[DFT-r2SCAN] Sr3Ge4 (space group Immm): volume = 27.3 Å³ per atom
[DFT-r2SCAN] AuNiSn (space group P4/nmm): volume = 17.3 Å³ per atom
[r²SCAN+U] Zr2AlFeCa3SiO12 (space group I-42d, no. 122): volume = 12.3 Å³ per atom
[DFT-r2SCAN] Zn2In3Ga7 (space group P2/m): volume = 20.3 Å³ per atom
[r²SCAN+rVV10] AlBeZr3C4 (space group R3m, no. 160): volume = 11.7 Å³ per atom
[DFT-PBEsol] FeAlSr6O2 (space group Fm-3m, no. 225) (remark: doubtful): volume = 26.2 Å³ per atom
[DFT-r2SCAN] MgSnPBi (space group I2_12_12_1, no. 24): volume = 30.3 Å³ per atom
[MACE-MPA-0 (machine-learned potential)] NiPdMn2Sb2 (space group R3m, no. 160), (0001) in-plane biaxial strain of +2%: volume = 19.2 Å³ per atom
[HSEsol] chalcopyrite SnCdP2: volume = 24.8 Å³ per atom
[DFT-HSE06] Y3Au2In (space group P4/mmm): volume = 24.4 Å³ per atom
[r²SCAN+rVV10] LaLi3I6 (space group C2, no. 5): volume = 34.4 Å³ per atom
[DFT-r2SCAN] Bi2RuTiO6 (space group C2/m): volume = 12.7 Å³ per atom